Simulation summary

r²SCAN shifted to the HSE06 gap gives CsMgScF6 (Imma) an index of refraction for a-polarized light (589 nm) of 1.45, a b-axis refractive index at 589 nm of 1.44 and a n (E ∥ c, λ = 589 nm) of 1.45.
r²SCAN shifted to the HSE06 gap gives lithium gadolinium double tungstate (P2/c) a b-axis refractive index at 589 nm of 2.09, a n(589 nm) nearly ⊥ bc of 2.11 and a refractive index (589 nm, 9° from c) of 2.20.
r²SCAN+U+rVV10 shifted to the HSE06 gap predicts that Li4VI6F (Cm) has a refractive index (589 nm, 9° from c) of 2.25, a RI at 589 nm (vibration direction 11° from b) of 2.38 and a n(589 nm) nearly ⊥ bc of 2.61.
Measurements on GeSe (Pnma) find a refractive index of 4.25 (at 589 nm). r²SCAN shifted to the HSE06 gap gives germanium monoselenide (Pmmn) an index of refraction for a-polarized light (589 nm) of 6.16, a b-axis refractive index at 589 nm of 7.02 and a n (E ∥ c, λ = 589 nm) of 4.82.
r²SCAN shifted to the HSE06 gap gives InNpO4 (Cmmm) an index of refraction for a-polarized light (589 nm) of 2.21, a b-axis refractive index at 589 nm of 1.96 and a n (E ∥ c, λ = 589 nm) of 2.50.
r²SCAN shifted to the HSE06 gap gives IrPS (Pca21) an index of refraction for a-polarized light (589 nm) of 3.71, a b-axis refractive index at 589 nm of 3.73 and a n (E ∥ c, λ = 589 nm) of 3.71.
r²SCAN+rVV10 shifted to the HSE06 gap gives Ba4SbAsBr2 (P2/m) a b-axis refractive index at 589 nm of 2.73, a refractive index (589 nm, 16° from c) of 2.82 and a refractive index n at 36° from [100] (λ = 589 nm) of 2.81.
r²SCAN shifted to the HSE06 gap+SOC gives RbBiS2 (R3m) a real part of the refractive index at 589 nm with the electric field perpendicular to c of 3.73 and a n (E ∥ c, λ = 589 nm) of 3.06.
r²SCAN shifted to the HSE06 gap+SOC predicts that Y2Te3 (C2/c) has a refractive index n at 12° from [100] (λ = 589 nm) of 3.90, a b-axis refractive index at 589 nm of 3.96 and a refractive index (589 nm, 32° from c) of 4.09.
In experiments on PbBr2 (Pnma), the refractive index is 2.53 (white light). r²SCAN shifted to the HSE06 gap+SOC gives orthorhombic lead dibromide an index of refraction for a-polarized light (589 nm) of 2.57, a b-axis refractive index at 589 nm of 2.63 and a n (E ∥ c, λ = 589 nm) of 2.57.
r²SCAN shifted to the HSE06 gap+SOC gives BiTeSe (C2/m) a refractive index (589 nm, 41° from c) of 4.10, a b-axis refractive index at 589 nm of 4.62 and a refractive index n at 24° from [100] (λ = 589 nm) of 4.67.
r²SCAN+rVV10 shifted to the HSE06 gap gives RbCuAuBr6 (P1) a RI at 589 nm (vibration direction 48° from b) of 1.95, a refractive index n at 41° from [100] (λ = 589 nm) of 2.78 and a RI at 589 nm (vibration direction 45° from b) of 3.62.
r²SCAN+rVV10 shifted to the HSE06 gap gives RbScGeS4 (P2_1/m) a refractive index (589 nm, 30° from c) of 2.29, a b-axis refractive index at 589 nm of 2.35 and a refractive index n at 11° from [100] (λ = 589 nm) of 2.46.
r²SCAN shifted to the HSE06 gap gives ordered Mg0.5Hg0.5S (Cm) a refractive index (589 nm, 19° from c) of 2.53, a b-axis refractive index at 589 nm of 2.67 and a refractive index n at 46° from [100] (λ = 589 nm) of 2.70.
r²SCAN shifted to the HSE06 gap gives RhBO3 (R-3c) a real part of the refractive index at 589 nm with the electric field perpendicular to c of 2.53 and a n (E ∥ c, λ = 589 nm) of 2.42.
r²SCAN shifted to the HSE06 gap+SOC gives Ba2(OH)2ICl (P3m1) a real part of the refractive index at 589 nm with the electric field perpendicular to c of 1.77 and a n (E ∥ c, λ = 589 nm) of 1.79.
r²SCAN+U shifted to the HSE06 gap gives NaNi2AtO6 (R3) a real part of the refractive index at 589 nm with the electric field perpendicular to c of 2.80 and a n (E ∥ c, λ = 589 nm) of 2.61.
r²SCAN+rVV10 shifted to the HSE06 gap predicts that HfSnSe3 (P2_1/m) has a refractive index (589 nm, 6° from c) of 3.15, a b-axis refractive index at 589 nm of 4.26 and a n(589 nm) nearly ⊥ bc of 5.08.
r²SCAN shifted to the HSE06 gap gives Li2HfTiPt2Ga2 (P-4m2) a real part of the refractive index at 589 nm with the electric field perpendicular to c of 5.58 and a n (E ∥ c, λ = 589 nm) of 5.34.
r²SCAN+U shifted to the HSE06 gap gives ZnCoP2O7 (C2) a refractive index (589 nm, 16° from c) of 1.72, a b-axis refractive index at 589 nm of 1.74 and a refractive index n at 30° from [100] (λ = 589 nm) of 1.74.
r²SCAN+rVV10 shifted to the HSE06 gap predicts that KLiTlBr3 (P2_1/m) has a refractive index (589 nm, 20° from c) of 1.81, a b-axis refractive index at 589 nm of 1.83 and a refractive index n at 25° from [100] (λ = 589 nm) of 1.87.
r²SCAN shifted to the HSE06 gap gives Fr2RuF6 (P-3m1) a real part of the refractive index at 589 nm with the electric field perpendicular to c of 1.65 and a n (E ∥ c, λ = 589 nm) of 1.62.
r²SCAN+rVV10 shifted to the HSE06 gap gives Rb3Tl3CaCl8 (R-3m) a real part of the refractive index at 589 nm with the electric field perpendicular to c of 1.76 and a n (E ∥ c, λ = 589 nm) of 1.74.
Experimentally, Ba2TiO4 (P21/c) has a refractive index of 1.891 (at 589 nm, least principal value) and a refractive index of 1.954 (at 589 nm, greatest principal value). r²SCAN shifted to the HSE06 gap gives β-dibarium titanate a n (E ∥ c, λ = 589 nm) of 1.92, a refractive index at 589 nm normal to the bc plane of 1.94 and a b-axis refractive index at 589 nm of 1.96.
r²SCAN+rVV10 shifted to the HSE06 gap predicts that Rb2BrCl (R-3m) has a real part of the refractive index at 589 nm with the electric field perpendicular to c of 1.59 and a n (E ∥ c, λ = 589 nm) of 1.60.
r²SCAN+rVV10 shifted to the HSE06 gap gives ordered Cs1.5K0.5ThS3 (C2/m) a n (E ∥ c, λ = 589 nm) of 2.12, a b-axis refractive index at 589 nm of 2.22 and a refractive index at 589 nm normal to the bc plane of 2.23.
r²SCAN+rVV10 shifted to the HSE06 gap predicts that Rb3Pm2TmTe6 (C2/m) has a RI (λ = 589 nm, ⊥ ab plane) of 2.58, a b-axis refractive index at 589 nm of 2.88 and an index of refraction for a-polarized light (589 nm) of 2.88.
r²SCAN shifted to the HSE06 gap gives potassium octahydridotriborate (Cmcm) an index of refraction for a-polarized light (589 nm) of 1.58, a b-axis refractive index at 589 nm of 1.64 and a n (E ∥ c, λ = 589 nm) of 1.67.
r²SCAN+rVV10 shifted to the HSE06 gap predicts that K2CdBr4 (P2_1) has a b-axis refractive index at 589 nm of 1.76, a refractive index (589 nm, 6° from c) of 1.76 and a n(589 nm) nearly ⊥ bc of 1.77.
r²SCAN+rVV10 shifted to the HSE06 gap gives Mg(O2)F2 (C2/m) a refractive index n at 31° from [100] (λ = 589 nm) of 1.34, a RI at 589 nm (vibration direction 29° from b) of 1.38 and a refractive index (589 nm, 11° from c) of 1.49.
r²SCAN shifted to the HSE06 gap predicts that Ca2CuRh3O8 (Cm) has a b-axis refractive index at 589 nm of 1.70, a refractive index n at 6° from [100] (λ = 589 nm) of 1.66 and a refractive index n for 589 nm light polarised almost normal to the a–b plane of 2.33.
r²SCAN+U shifted to the HSE06 gap predicts that Li3V2(HPO4)2(PO4)2 (P1) has a refractive index (589 nm, 39° from c) of 1.06, a RI at 589 nm (vibration direction 45° from b) of 1.63 and a refractive index n at 13° from [100] (λ = 589 nm) of 1.82.